{"compound": "hexagonal Ni3 Sb1", "space_group": "P6₃/mmc, #194", "system": "at 5 GPa", "method": "r²SCAN", "change in volume [%]": -2.501}